First-principles data

We ran DFT-HSE06 on tetragonal Al₂CuAgSe₄ in I4̄2m and found that its volume of the conventional unit cell (16 atoms) is 371.7 Å³.
When cubic Ir₃U in Pm3̄m is calculated with DFT-PBEsol, the volume of the conventional unit cell (4 atoms) is 64.04 Å³.
When monoclinic MgSbS₂Br in C2/m is calculated with DFT-PBEsol, the volume of the conventional unit cell is 454.8 Å³ and the number of formula units Z is 4.
When orthorhombic magnesium indium sulfide in Imma is calculated with DFT-r2SCAN, the volume of the conventional unit cell (28 atoms) is 623.0 Å³ and the volume per atom is 22.25 Å³.
When tetragonal TaW₃ in P4/mmm is calculated with TM, the volume of the conventional unit cell is 65.06 Å³ and the number of formula units Z is 1.
We ran PET-OMAD-S (machine-learned potential) on monoclinic PbMgP₂O₈ in C2/m and found that its volume of the conventional unit cell (Z = 2) is 290.3 Å³.
When rhombohedral BaPbHf₂B₄O₁₂ in R3̄ is calculated with DFT-r2SCAN, the volume of the conventional unit cell (hexagonal axes, Z = 3) is 760.2 Å³ and the volume per atom is 12.67 Å³.
We ran OFR2 on Ba2CaTaSe6 in C2/m and found that its volume of the conventional unit cell (20 atoms) is 562.9 Å³.